Calculated properties

formula	symmetry	case	theory	remark	result
orthorhombic AlMnSi	Pnma, #62	-	DFT (r2SCAN)	-	lattice vibrational entropy at 50 K 0.9 J/(mol K); lattice vibrational entropy at 100 K 7.8 J/(mol K); lattice vibrational entropy at 200 K 32.1 J/(mol K); lattice vibrational entropy at 298 K 54.3 J/(mol K); lattice vibrational entropy at 600 K 101.1 J/(mol K); lattice vibrational entropy at 1000 K 138.0 J/(mol K)
Zr3Ti	P63/mmc	-	DFT (r2SCAN)	-	hull distance 43 meV/atom; crystal binding energy relative to isolated atoms 5.40 eV atom⁻¹; D(EF) 0.82 per eV per atom; bare Sommerfeld coefficient 7.72 mJ/(mol K²); crystal density 6.09 g/cm^3
cubic As2Ba4Se	Fd-3m, #227	-	r2SCAN+rVV10	-	lattice vibrational entropy at 50 K 70.7 J/(mol K); lattice vibrational entropy at 100 K 158.2 J/(mol K); lattice vibrational entropy at 200 K 268.8 J/(mol K); lattice vibrational entropy at 298 K 336.7 J/(mol K); lattice vibrational entropy at 600 K 457.1 J/(mol K); lattice vibrational entropy at 1000 K 546.0 J/(mol K)
tetragonal Se2Sn2TiZr	P4mm, #99	-	PBEsol+DMFT	-	Sommerfeld coefficient 6.798 mJ/(mol K²)
cubic Hf3OZr	Pm-3m, #221	-	DFT-PBEsol	-	lowest zone-centre optic mode frequency (negative when imaginary) 114.3 cm-1; mean linear expansion coefficient α at room temperature 6.896 ×10⁻⁶ K⁻¹; mode-averaged Grüneisen parameter at room temperature 1.393; isobaric heat capacity at room temperature 116.80 J/(mol K); third-law entropy at 298.15 K 171.70 J/(mol K)
Ru2RhAl3	Cmmm	-	PBEsol+DMFT	-	Sommerfeld coefficient 9.900 mJ/(mol K²)
tetragonal AlCoGe	P4_2/mmc, #131	-	PBEsol+DMFT	-	Sommerfeld coefficient 5.631 mJ/(mol K²)
Zr23S32	P1	-	DFT (r2SCAN)	-	hull distance 58 meV/atom; crystal binding energy relative to isolated atoms 5.91 eV atom⁻¹; D(EF) 0.29 per eV per atom; bare Sommerfeld coefficient 37.9 mJ/(mol K²); crystal density 4.65 g/cm^3
CmSbSe	P4/nmm	-	r2SCAN+rVV10	-	hull distance 0.0 meV/atom; crystal binding energy relative to isolated atoms 4.71 eV atom⁻¹; D(EF) 0.015 per eV per atom; bare Sommerfeld coefficient 0.05 ×10⁻⁴ k_B/K per atom; crystal density 9.55 g/cm^3; M_tot 0.00 μB per formula unit
rhombohedral Ni2PtSi4	R-3m, #166	-	PBEsol+DMFT	-	Sommerfeld coefficient 4.508 mJ/(mol K²)
orthorhombic CrMnSc	I2_12_12_1, #24	-	DFT (r2SCAN)	-	hull distance 51 meV/atom; crystal binding energy relative to isolated atoms 3.60 eV atom⁻¹; D(EF) 0.43 per eV per atom; bare Sommerfeld coefficient 3.06 mJ/(mol K²); crystal density 4.67 g/cm^3
tetragonal MnP2RuSr	I-4m2, #119	-	PBEsol+DMFT	not the ground state	Sommerfeld coefficient 16.090 mJ/(mol K²)
tetragonal Al3Ir2Mn	P4/mmm, #123	-3.6% biaxial strain in the (110) plane, other dimensions held	PBEsol+DMFT	-	Sommerfeld coefficient 28.608 mJ/(mol K²)
tetragonal AgCd2GaO4	I-42m, #121	-	DFT (r2SCAN)	-	isochoric molar heat capacity at 50 K 56.0 J/(mol K); isochoric molar heat capacity at 100 K 92.8 J/(mol K); isochoric molar heat capacity at 200 K 140.8 J/(mol K); isochoric molar heat capacity at 298 K 164.8 J/(mol K); isochoric molar heat capacity at 600 K 188.8 J/(mol K); isochoric molar heat capacity at 1000 K 196.0 J/(mol K)
hexagonal CuMg3Ru2Sn3	P-62m, #189	-	DFT (r2SCAN)	-	hull distance 93 meV/atom; crystal binding energy relative to isolated atoms 3.60 eV atom⁻¹; D(EF) 0.41 per eV per atom; bare Sommerfeld coefficient 8.73 mJ/(mol K²); crystal density 7.36 g/cm^3; E_form (SOC) -0.112 eV atom⁻¹
orthorhombic Al3AuBa2	Fmmm, #69	-	DFT (r2SCAN)	-	hull distance 100 meV/atom; crystal binding energy relative to isolated atoms 3.44 eV atom⁻¹; D(EF) 0.91 per eV per atom; bare Sommerfeld coefficient 12.84 mJ/(mol K²); crystal density 5.02 g/cm^3; E_form (SOC) -0.412 eV atom⁻¹
PdAuSe4	C2/m	-	DFT (r2SCAN)	-	hull distance 70 meV/atom; crystal binding energy relative to isolated atoms 3.08 eV atom⁻¹; D(EF) 0.35 per eV per atom; bare Sommerfeld coefficient 4.92 mJ/(mol K²); crystal density 8.19 g/cm^3; E_form (SOC) -0.140 eV atom⁻¹
monoclinic BiMgO6Sr2	P2_1/c, #14	-	DFT (r2SCAN)	-	hull distance 87 meV/atom; crystal binding energy relative to isolated atoms 4.63 eV atom⁻¹; D(EF) 0.59 per eV per atom; bare Sommerfeld coefficient 14.0 mJ/(mol K²); crystal density 6.17 g/cm^3; E_form (SOC) -2.119 eV atom⁻¹
monoclinic Ga2InPt3	P2_1/m, #11	-	DFT (r2SCAN)	-	hull distance 58 meV/atom; crystal binding energy relative to isolated atoms 4.82 eV atom⁻¹; D(EF) 0.24 per eV per atom; bare Sommerfeld coefficient 3.36 mJ/(mol K²); crystal density 13.36 g/cm^3; E_form (SOC) -0.597 eV atom⁻¹
tetragonal Ga2Rh4YZn	P4/mmm, #123	-	DFT (r2SCAN)	-	hull distance 30 meV/atom; crystal binding energy relative to isolated atoms 4.88 eV atom⁻¹; D(EF) 0.19 per eV per atom; bare Sommerfeld coefficient 3.68 mJ/(mol K²); crystal density 9.85 g/cm^3
monoclinic Au4BiGa	C2/m, #12	-	DFT (r2SCAN)	-	hull distance 76 meV/atom; crystal binding energy relative to isolated atoms 3.14 eV atom⁻¹; D(EF) 0.30 per eV per atom; bare Sommerfeld coefficient 4.32 mJ/(mol K²); crystal density 13.88 g/cm^3; E_form (SOC) 0.007 eV atom⁻¹
monoclinic BiCoO5P	P2_1/c, #14	-	r2SCAN+U	-	isochoric molar heat capacity at 50 K 28.8 J/(mol K); isochoric molar heat capacity at 100 K 67.2 J/(mol K); isochoric molar heat capacity at 200 K 115.2 J/(mol K); isochoric molar heat capacity at 298 K 142.4 J/(mol K); isochoric molar heat capacity at 600 K 178.4 J/(mol K); isochoric molar heat capacity at 1000 K 191.2 J/(mol K)
cubic GaMgNiPd	F-43m, #216	-	DFT (r2SCAN)	-	hull distance 85 meV/atom; crystal binding energy relative to isolated atoms 3.80 eV atom⁻¹; D(EF) 0.48 per eV per atom; bare Sommerfeld coefficient 4.52 mJ/(mol K²); crystal density 7.80 g/cm^3
orthorhombic Ba2Bi4PtRh	Amm2, #38	-	r2SCAN+rVV10	-	hull distance 0.0 meV/atom; crystal binding energy relative to isolated atoms 4.04 eV atom⁻¹; D(EF) 0.42 per eV per atom; bare Sommerfeld coefficient 8.00 mJ/(mol K²); crystal density 9.75 g/cm^3; E_form (SOC) -0.683 eV atom⁻¹